Calculated properties

## EuY2Se4 [Pnma]
r2SCAN+rVV10 results
nearest neighbours (Y–Se): 2.79 Å
nearest neighbours (Eu–Se): 3.14 Å

## Cs2RhU3O12 [R-3m]
r2SCAN meta-GGA results
nearest neighbours (Rh–O): 1.97 Å
nearest neighbours (U–O): 2.00 Å
nearest neighbours (Cs–O): 3.34 Å

## actinium rhodium oxide (AcRh2O6) [P-31m]
r2SCAN meta-GGA results
nearest neighbours (Rh–O): 1.97 Å
nearest neighbours (Ac–O): 2.51 Å

## Zn2MnPN4 [I-42m]
r2SCAN meta-GGA results
nearest neighbours (P–N): 1.65 Å
nearest neighbours (Mn–N): 2.01 Å
nearest neighbours (Zn–N): 2.01 Å

## barium hydrosulfide (Ba(SH)2) [P-3m1]
r2SCAN+rVV10 results
nearest neighbours (H–S): 1.34 Å
nearest neighbours (Ba–S): 3.18 Å

## Ba2CaCuSb2F14 [C2/c]
r2SCAN meta-GGA results
nearest neighbours (Cu–F): 1.87 Å
nearest neighbours (Sb–F): 2.03 Å
nearest neighbours (Ca–F): 2.28 Å
nearest neighbours (Ba–F): 2.62 Å

## HfNi4Zn [F-43m]
r2SCAN meta-GGA results
nearest neighbours (Ni–Ni): 2.35 Å
nearest neighbours (Hf–Ni): 2.77 Å
nearest neighbours (Ni–Zn): 2.77 Å

## sodium manganese chromium selenide (Na4MnCr3Se8) [R-3m]
r2SCAN meta-GGA results
nearest neighbours (Cr–Se): 2.56 Å
nearest neighbours (Mn–Se): 2.61 Å
nearest neighbours (Na–Se): 2.94 Å

## Ca8As5S [I-4]
r2SCAN+rVV10 results
nearest neighbours (Ca–S): 2.89 Å
nearest neighbours (Ca–As): 2.92 Å

## LuH2Br [R-3m]
r2SCAN+rVV10 results
nearest neighbours (Lu–H): 2.10 Å
nearest neighbours (Lu–Br): 2.84 Å

## LiCe3SiS7 [P63]
r2SCAN meta-GGA results
nearest neighbours (Si–S): 2.10 Å
nearest neighbours (Li–S): 2.60 Å
nearest neighbours (Ce–S): 2.84 Å

## C7H14Cl2N6OS2 [P-1]
r2SCAN+rVV10 results
nearest neighbours (H–O): 0.98 Å
nearest neighbours (H–N): 1.01 Å
nearest neighbours (C–H): 1.08 Å
nearest neighbours (C–N): 1.31 Å
nearest neighbours (C–S): 1.76 Å
nearest neighbours (H–Cl): 2.08 Å

## Na5CoO4 [Pbca]
r2SCAN+U results
nearest neighbours (Co–O): 1.85 Å
nearest neighbours (Na–O): 2.23 Å

## nickel gallium silicide (Ni12GaSi3) [P4/mmm]
r2SCAN meta-GGA results
nearest neighbours (Ni–Si): 2.42 Å
nearest neighbours (Ni–Ni): 2.44 Å
nearest neighbours (Ni–Ga): 2.46 Å

## Ca2Rh5B4 [Fmmm]
r2SCAN meta-GGA results
nearest neighbours (Rh–B): 2.10 Å
nearest neighbours (Ca–B): 2.99 Å

## Ti-Mo-Pd compound Ti5Mo4Pd [P4/mmm]
r2SCAN meta-GGA results
nearest neighbours (Ti–Mo): 2.68 Å
nearest neighbours (Ti–Pd): 2.77 Å